Calculated properties

Sr$_{2}$MgIn$_{7}$ (P-4m2)
functional: DFT (r2SCAN)
D(E$_{F}$): 0.25 per eV per atom